crystal & symmetry & functional & result \\
\hline
Ir2 Ru1 Sc8 & C2/m & r²SCAN & energy above hull 41 meV/atom; cohesive energy 5.40 eV/atom; states at Fermi level 1.06 per eV per atom; unenhanced Sommerfeld coefficient 27.5 mJ/(mol K²); density 6.32 g/cm³; formation energy with spin-orbit coupling -0.610 eV/atom \\
Al2 Cu1 Ir2 Ni1 Zr2 & P4̄m2 & r²SCAN & energy above hull 48 meV/atom; cohesive energy 5.92 eV/atom; states at Fermi level 0.33 per eV per atom; unenhanced Sommerfeld coefficient 6.24 mJ/(mol K²); density 10.04 g/cm³; formation energy with spin-orbit coupling -0.745 eV/atom \\
Ga1 Pd8 & I4/mmm & r²SCAN & energy above hull 45 meV/atom; cohesive energy 4.15 eV/atom; states at Fermi level 0.78 per eV per atom; unenhanced Sommerfeld coefficient 16.47 mJ/(mol K²); density 11.41 g/cm³ \\
Cu4 Pd1 Pt4 & I4/mmm & r²SCAN & energy above hull 54 meV/atom; cohesive energy 4.82 eV/atom; states at Fermi level 0.57 per eV per atom; unenhanced Sommerfeld coefficient 12.06 mJ/(mol K²); density 15.33 g/cm³; formation energy with spin-orbit coupling -0.108 eV/atom \\
Ba2Au4In2Al & I4/mmm & r²SCAN & energy above hull 125 meV/atom; cohesive energy 3.49 eV/atom; states at Fermi level 0.42 per eV per atom; unenhanced Sommerfeld coefficient 8.91 mJ/(mol K²); density 9.37 g/cm³; formation energy with spin-orbit coupling -0.571 eV/atom \\
Co2 Ge1 Hf1 & Fm3̄m & r²SCAN & energy above hull 40 meV/atom; cohesive energy 5.36 eV/atom; states at Fermi level 0.17 per eV per atom; unenhanced Sommerfeld coefficient 1.60 mJ/(mol K²); density 11.36 g/cm³; formation energy with spin-orbit coupling -0.435 eV/atom \\
Nb2 Ni2 Pt1 & P4/mbm & r²SCAN & energy above hull 46 meV/atom; cohesive energy 5.97 eV/atom; states at Fermi level 0.70 per eV per atom; unenhanced Sommerfeld coefficient 8.25 mJ/(mol K²); density 11.52 g/cm³; formation energy with spin-orbit coupling -0.402 eV/atom \\
Ni3 Pt1 & Pmm2 & r²SCAN & energy above hull 81 meV/atom; cohesive energy 4.92 eV/atom; states at Fermi level 1.19 per eV per atom; unenhanced Sommerfeld coefficient 11.24 mJ/(mol K²); density 12.84 g/cm³; formation energy with spin-orbit coupling -0.009 eV/atom \\
Pt1 Rh2 Sc4 & R3̄m & r²SCAN & energy above hull 78 meV/atom; cohesive energy 5.65 eV/atom; states at Fermi level 0.51 per eV per atom; unenhanced Sommerfeld coefficient 8.47 mJ/(mol K²); density 7.32 g/cm³; formation energy with spin-orbit coupling -0.978 eV/atom \\
As1 Te5 Y6 & C2/m & r2SCAN+rVV10 & energy above hull 12 meV/atom; cohesive energy 5.11 eV/atom; states at Fermi level 0.46 per eV per atom; unenhanced Sommerfeld coefficient 13.2 mJ/(mol K²); density 6.09 g/cm³; formation energy with spin-orbit coupling -1.628 eV/atom \\
Ir1 La1 O1 Sb1 & P4/nmm & r²SCAN & energy above hull 18 meV/atom; cohesive energy 6.03 eV/atom; states at Fermi level 0.31 per eV per atom; unenhanced Sommerfeld coefficient 2.88 mJ/(mol K²); density 9.68 g/cm³; formation energy with spin-orbit coupling -1.906 eV/atom \\
Au1 Cu2 Pd5 & I4/mmm & r²SCAN & energy above hull 19 meV/atom; cohesive energy 4.03 eV/atom; states at Fermi level 0.78 per eV per atom; unenhanced Sommerfeld coefficient 14.72 mJ/(mol K²); density 12.29 g/cm³; formation energy with spin-orbit coupling -0.075 eV/atom \\